Simulation summary

## rock-salt GaTe (Fm-3m), -3% uniaxial strain along [111], other dimensions held
PET-OMat-S (machine-learned potential) results
min. optical phonon freq. at Γ (imag. as negative): 80.81 cm^-1

## trigonal Sn3PtS6Se2 (P3m1, #156), -1.2% uniaxial strain along [11-20]
r2SCAN+D3(BJ) results
min. optical phonon freq. at Γ (imag. as negative): 15.74 cm^-1

## rhombohedral cesium scandium telluride CsScTe2 (R3m, #160)
PBEsol results
min. optical phonon freq. at Γ (imag. as negative): 56.41 cm^-1
directionally averaged lattice thermal conductivity κL at room temperature: 1.976 W/(m·K)
lattice thermal conductivity perpendicular to the c axis at room temperature: 2.137 W/(m·K)
phonon thermal conductivity along the c-axis at room temperature: 1.655 W/(m·K)
Tr(κL)/3 at room temperature with zero isotopic mass variance: 1.989 W/(m·K)

## monoclinic iron aluminum oxide FeAlO4 (P2_1/c, #14)
PBEsol results
remark: not the ground state
min. optical phonon freq. at Γ (imag. as negative): 134.7 cm^-1

## tetragonal AlB2N2P (I-4m2, #119), at 10 GPa
r²SCAN results
min. optical phonon freq. at Γ (imag. as negative): 292.1 cm^-1
directionally averaged lattice thermal conductivity κL at room temperature: 98.35 W/(m·K)
lattice thermal conductivity perpendicular to the c axis at room temperature: 109.6 W/(m·K)
Tr(κL)/3 at room temperature with zero isotopic mass variance: 102.0 W/(m·K)

## rhombohedral Ca3SiO5 (R3m), -2.4% biaxial strain in the (10-10) plane
PBEsol results
min. optical phonon freq. at Γ (imag. as negative): 49.54 cm^-1

## orthorhombic intermetallic FeRu3Ga12 (Amm2, #38), +2.4% biaxial strain in the (001) plane
PBEsol results
min. optical phonon freq. at Γ (imag. as negative): 60.25 cm^-1

## monoclinic Ba2CaCdC4O12 (Pm, #6)
PBEsol results
min. optical phonon freq. at Γ (imag. as negative): 28.52 cm^-1
mean high-frequency relative permittivity: 3.050
orientationally averaged refractive index in the long-wavelength limit: 1.746

## cubic barium iridium nickel oxide Ba2IrNiO6 (Fm-3m, #225), +1% biaxial strain in the (001) plane
HSE06 results
min. optical phonon freq. at Γ (imag. as negative): 115.6 cm^-1

## YPdIn (P-62m)
PBEsol results
min. optical phonon freq. at Γ (imag. as negative): 82.78 cm^-1

## cubic intermetallic SrCaAgBi (F-43m, #216)
LDA results
min. optical phonon freq. at Γ (imag. as negative): 58.08 cm^-1

## orthorhombic intermetallic Mo4Pt3Cu (Cmm2, #35)
EAM (force field) results
min. optical phonon freq. at Γ (imag. as negative): 34.48 cm^-1

## CsClF6 (R-3m), +2% uniaxial strain along [11-20], other dimensions held
r²SCAN results
min. optical phonon freq. at Γ (imag. as negative): 39.55 cm^-1
mean high-frequency relative permittivity: 2.289
orientationally averaged refractive index in the long-wavelength limit: 1.513

## orthorhombic Cd2MgSTe2 (Imm2, #44)
PBEsol results
min. optical phonon freq. at Γ (imag. as negative): 33.02 cm^-1
directionally averaged lattice thermal conductivity κL at room temperature: 3.945 W/(m·K)
Tr(κL)/3 at room temperature with zero isotopic mass variance: 4.006 W/(m·K)

## InZnF3 (Pm-3m)
LDA results
min. optical phonon freq. at Γ (imag. as negative): 35.31 cm^-1

## YMnAl2 (Cmcm)
PBEsol results
min. optical phonon freq. at Γ (imag. as negative): 126.3 cm^-1

## NiAlO3 (R-3)
r²SCAN results
min. optical phonon freq. at Γ (imag. as negative): -175.7 cm^-1

## rhombohedral Ti3S3Se2Te (R3, #146)
rVV10 results
min. optical phonon freq. at Γ (imag. as negative): 94.33 cm^-1

## AlPbO3 (P-31m)
PBEsol results
min. optical phonon freq. at Γ (imag. as negative): 73.65 cm^-1
directionally averaged lattice thermal conductivity κL at room temperature: 10.05 W/(m·K)
lattice thermal conductivity perpendicular to the c axis at room temperature: 11.82 W/(m·K)
phonon thermal conductivity along the c-axis at room temperature: 6.508 W/(m·K)
Tr(κL)/3 at room temperature with zero isotopic mass variance: 10.06 W/(m·K)

## orthorhombic indium gallium aluminum antimonide InGa3Al2Sb6 (C222, #21)
PBEsol results
min. optical phonon freq. at Γ (imag. as negative): 45.82 cm^-1
directionally averaged lattice thermal conductivity κL at room temperature: 14.97 W/(m·K)
Tr(κL)/3 at room temperature with zero isotopic mass variance: 15.10 W/(m·K)

## trigonal InB3P2Sb2 (P3m1, #156)
PET-OMat-S (machine-learned potential) results
min. optical phonon freq. at Γ (imag. as negative): 56.53 cm^-1

## trigonal BaBeSbH (P3m1, #156)
PBEsol results
min. optical phonon freq. at Γ (imag. as negative): 111.0 cm^-1
mean high-frequency relative permittivity: 10.45
orientationally averaged refractive index in the long-wavelength limit: 3.233
optical birefringence (extraordinary minus ordinary): -0.291

## tetragonal intermetallic AuCu4 (I4/m, #87)
PBEsol results
min. optical phonon freq. at Γ (imag. as negative): 122.1 cm^-1

## rhombohedral CdSiF6 (R-3, #148)
r2SCAN+D3(BJ)-ATM results
min. optical phonon freq. at Γ (imag. as negative): 129.3 cm^-1
mean high-frequency relative permittivity: 2.134
orientationally averaged refractive index in the long-wavelength limit: 1.461
optical birefringence (extraordinary minus ordinary): 0.009